Task: estimate the MS-PBEl result for the (11-20) surface of In3AlN3P (P3m1) (8.9 Å film).
Answer: surface IP 4.66 eV

Q: What does DFT-r2SCAN give for the (010) surface plane of potassium strontium hexanitrocuprate(II) (#69) (top layer N, then K2O4, from the bulk band edges)?
A: The surface IP is 4.97 eV.

Task: estimate the HSEsol result for the (100) surface of Bi2Se3 (P21/m) (7.2 Å film).
Answer: surface IP 6.11 eV

Task: estimate the DFT-r2SCAN result for the (100) surface plane of melilite-type Dy2Be2GeO7 (top layer O, then Dy, from the bulk band edges) (remark: 4f levels left out).
Answer: surface IP 6.55 eV

Task: estimate the DFT-r2SCAN result for the (210) surface of BaBeF4 (Pnma) (ending in F over F and BaBeF, from the bulk band edges).
Answer: surface IP 9.48 eV

Task: estimate the r2SCAN+U result for the (100) surface plane of trirutile LiFe2F6 (#102) (top layer 3 F, then LiFe2, from the bulk band edges).
Answer: surface IP 6.54 eV

Task: estimate the DFT-HSE06 result for the (111) surface of LaCu2O4 (C2/c) (ending in Cu over O, from the bulk band edges).
Answer: surface IP 6.10 eV

Q: What does DFT-r2SCAN give for the (010) surface plane of cobalt diphosphide (#14) (top layer P, then Co, from the bulk band edges)?
A: The surface IP is 5.63 eV.

Task: estimate the r2SCAN+rVV10 result for the (010) surface plane of CaBi2F12 (#2) (top layer 2 F, then Bi, 4 F and Ca, from the bulk band edges).
Answer: surface IP 11.56 eV

Q: What does DFT-HSE06 give for the (10-10) surface plane of LiEu4(CN2)3I3 (#194) (top layer Eu, then EuN4, from the bulk band edges)?
A: The surface IP is 1.85 eV.

Task: estimate the r2SCAN+U result for the (101) surface plane of Ruddlesden-Popper dicalcium manganate (#142) (top layer O, then CaO and Mn, from the bulk band edges).
Answer: surface IP 6.03 eV

Q: What does DFT-r2SCAN give for the (112) surface plane of scheelite-type silver pertechnetate (top layer O, then O, O and O, from the bulk band edges)?
A: The surface IP is 7.33 eV.